DFT results

When Fe5CoAl6 (P2/m) is calculated with r²SCAN, the log moment slope with log volume is 1.92 and the hydrostatic bulk modulus is 115 GPa. We ran r2SCAN+rVV10 on Ag1 F10 P1 Xe2 (I4/mcm) and found that its rms displacement along one axis at 298 K (Ag) is 0.151 Å, its rms displacement along one axis at 298 K (P) is 0.128 Å, its rms displacement along one axis at 298 K (Xe) is 0.136 Å and its rms displacement along one axis at 298 K (F) is 0.184 Å. We ran r²SCAN on Cu1 Pd2 Pt6 (P-6m2) and found that its plasma frequency is 6.95 eV, its rms Fermi velocity is 5.10 ×10⁵ m/s, its resistivity times mean free path is 5.92 ×10⁻¹⁶ Ω m², its lowest plasma frequency is 3.83 eV, its highest plasma frequency is 8.07 eV and its resistivity times mean free path along best axis is 4.40 ×10⁻¹⁶ Ω m². We ran r2SCAN+rVV10 on ScPSe3S (P-1) and found that its energy above hull is 1 meV/atom, its cohesive energy is 4.08 eV/atom and its density is 3.96 g/cm³. When Ag6 Pd1 (R-3m) is calculated with r²SCAN (remark: elastically unstable), the elastic constant (C11) is 177 GPa, the elastic constant (C12) is 89.3 GPa, the elastic constant (C13) is 67.0 GPa, the elastic constant (C33) is 198 GPa, the elastic constant (C44) is 20.0 GPa and the elastic constant (C14) is 32.2 GPa. When Ge1 Li2 S4 Sn1 (Cm) ((100) plane strained biaxially by -1.5%, remaining dimensions unchanged) is calculated with LDA (remark: doubtful), the hole mass (harmonic mean over directions) is 0.597 m_e. When Sc8PTe4S3 (R-3m) is calculated with r²SCAN, the unscreened plasma energy of free electrons is 2.72 eV, the least unscreened plasma energy over polarisations is 1.54 eV, the lowest plasmon is 17.83 eV, the sunlight absorbed by an opaque piece is 54 %, the daylight through a 10 nm film is 43 % and the width of hyperbolic range is 0.57 eV. We ran PBEsol, with the gap widened to HSE06's on zinc-blende BeS (F-43m) and found that its electronic permittivity with the gap widened to HSE06's is 4.9 and its static permittivity with the gap widened to HSE06's is 6.6. When Ca1 H2 O7 P2 (C2/c) is calculated with r²SCAN, the rms displacement at 298 K (Ca, a) is 0.093 Å, the rms displacement at 298 K (Ca, b) is 0.090 Å, the rms displacement at 298 K (Ca, c) is 0.099 Å, the rms displacement at 298 K (H, a) is 0.164 Å, the rms displacement at 298 K (H, b) is 0.139 Å and the rms displacement at 298 K (H, c) is 0.166 Å. When substitutional Hf on the Si site (Hf_Si) in sinoite (Si2ON2) is calculated with r2SCAN with HSE06 band edges, the transition level above valence band (+1/0) is 0.49 eV, the transition level below conduction band (+1/0) is 6.11 eV, the transition level above valence band (0/-2) is 5.48 eV and the transition level below conduction band (0/-2) is 1.13 eV. When F2 Hg3 Se2 (I213) is calculated with r²SCAN, the mean Bader basin volume (Hg) is 23.2 Å³, the mean Bader basin volume (Se) is 25.0 Å³ and the mean Bader basin volume (F) is 15.5 Å³. We ran r2SCAN+rVV10 on C15H18N4 (P-1) and found that its mean Bader charge (C) is 0.29 e, its mean Bader charge (H) is 0.05 e and its mean Bader charge (N) is -1.28 e. We ran r2SCAN+rVV10 on Br2 I4 Rb2 Th1 (C2/m) and found that its mean electron effective mass is 4.40 m_e. When Ba1 S3 Sn2 (C2/c) is calculated with DD-RSH-CAM, the calculated band gap is 2.4 eV. We ran r2SCAN+rVV10 on Br6 In1 Na1 Sr1 (P-31c) and found that its field gradient Vzz (Br) is 24.6 ×10²¹ V/m², its field gradient's asymmetry (Br) is 0.53, its quadrupole coupling size (Br) is 183 MHz and its highest NQR line (Br) is 95.8 MHz. When Ag2 Sc2 Se5 Sr2 Te1 (Cm) is calculated with r²SCAN, the density is 5.401 g/cm³, the mean distance to the nearest neighbour is 2.712 Å, the lattice constant a is 13.82 Å, the lattice constant b is 4.077 Å, the lattice constant c is 10.99 Å and the β of the conventional cell is 95.33 °.